First-principles data

Calculations on D03 Fe3Ni with r²SCAN yield a density of electronic states at εF of 0.69 per eV per atom. With r²SCAN, we obtain for HfRhCu (Cmcm) a width of the energy range where the principal components of Re ε differ in sign of 0.00 eV and an interband ε2 averaged over 800–2500 nm of 39. Calculations on La3Rh7Ir2 (R-3m) with r²SCAN yield an absorption cross section per particle volume (C_abs/V) for a small sphere immersed in water, 400 to 700 nm of 12 μm²/μm³ and an absorption cross section per particle volume (C_abs/V) for a small sphere immersed in water, 700 to 1350 nm of 3.3 μm²/μm³. Calculations on NaSrAcCl6 (P4_2nm, No. 102) with r2SCAN+rVV10 yield a dNN(Na–Cl) of 2.80 Å, a dNN(Sr–Cl) of 2.86 Å and a dNN(Ac–Cl) of 2.88 Å. With r²SCAN, we obtain for HfRuPt2 (P4/mmm, No. 123) a rigidity modulus of 143 GPa, a tensile modulus of 361 GPa, a Poisson's ratio ν of 0.27, a volumetric mass density of 17.8 g/cm^3, a K of 256 GPa and an elastic anisotropy (universal index) of 0.37. With r²SCAN, we obtain for Ti7Mn8Al (Pm-3m, No. 221) a volumetric mass density of 6.02 g/cm^3, a cohesive energy per atom of 4.05 eV per atom and an electronic DOS g(EF) of 0.75 per eV per atom. With r2SCAN+rVV10, we obtain for Eu(SH)Br (P6_3mc, No. 186) an EFG tensor eigenvalue Vzz for Br of -3.62 ×10²¹ V/m², a ηQ(Br) of 0.00, an unsigned quadrupole coupling constant (QCC) of Br of 27.0 MHz and a highest Br NQR frequency of 13.5 MHz. With r²SCAN, we obtain for La4Ge3 (I-43d, No. 220) a mean net atomic charge of La from Bader analysis of 1.40 e and a mean net atomic charge of Ge from Bader analysis of -1.87 e. Calculations on holes in the valence band of Au2SnF8 (P-1, No. 2) with HSE06+SOC (remark: The holes are so heavy that they may hop rather than move in bands, which the calculation assumes) yield a highest power factor normalised by the relaxation time at 300 K of 13 ×10¹⁰ W/(m K² s), a highest power factor normalised by the relaxation time at 600 K of 11 ×10¹⁰ W/(m K² s) and a highest power factor normalised by the relaxation time at 900 K of 8.7 ×10¹⁰ W/(m K² s). Calculations on C4H12F3FeN2O4S (P-1) with r2SCAN+rVV10 yield a mean net atomic charge of N from Bader analysis of -1.10 e, a mean net atomic charge of H from Bader analysis of 0.24 e, a mean net atomic charge of Fe from Bader analysis of 2.05 e, a mean net atomic charge of C from Bader analysis of 0.28 e, a mean net atomic charge of O from Bader analysis of -1.41 e and a mean net atomic charge of S from Bader analysis of 4.06 e. With LDA, we obtain for ZnPtSn (F-43m, No. 216) (on the lattice of MgPtSn) a DOS near EF (about ±0.2 eV) of 0.401 states/eV per atom and a ⟨vF⟩ of 10.37 10⁵ m/s. With r2SCAN with HSE06's shift, we obtain for amorphous Sb52Te48 (remark: a learned potential made the glass) a refractive index at 1550 nm of 5.627. Calculations on CoNi5Cu2 (I4/mmm, No. 139) with r2SCAN+SOC yield a Co orbital moment for magnetization along the c axis of 0.092 μB and a cobalt orbital moment m_orb for S ∥ a of 0.076 μB. With r²SCAN, we obtain for CaNi2Al (Pmmn, No. 59) an unscreened Drude ħω_p of 3.88 eV, a minimum Drude plasma frequency over polarization directions of 1.86 eV, a lowest-energy plasmon of 6.05 eV, a plasmonic quality factor −ε1/ε2 at 633 nm of 0.36, an αs (opaque sample) of 39 % and a T_lum (film thickness 10 nm) of 32 %. With r²SCAN, we obtain for ZrSnSi2O7 (C2, No. 5) an elastic stiffness C11 of 280 GPa, an elastic stiffness C12 of 63.6 GPa, an elastic stiffness C13 of 95.8 GPa, an elastic stiffness C22 of 149 GPa, an elastic stiffness C23 of 101 GPa and an elastic stiffness C33 of 197 GPa. With HSE12, we obtain for the (100) surface of BaMn2Bi2 (I4/mmm) (9.1 Å film) (remark: not the ground state) a DOS near EF (about ±0.2 eV) of 0.238 states/eV per atom, a spin polarization P close to the Fermi level of -34.13 % and a largest local magnetic moment (spin contribution) of 4.545 μB.